Task: estimate the DFT-r2SCAN result for La2RhGa3 (space group Cm).
Answer: σ_abs/V for a small spherical nanoparticle in water at λ = 400–700 nm 16 μm²/μm³ and σ_abs/V for a small spherical nanoparticle in water at λ = 700–1350 nm 4.9 μm²/μm³